Formula & Functional & E$_{c}$ − E$_{F}$ at the interface [eV] \\
\hline
film of osmium(0001) on bixbyite-structured indium oxide (110) & r2SCAN+rVV10 with HSE06 band edges & 0.01 \\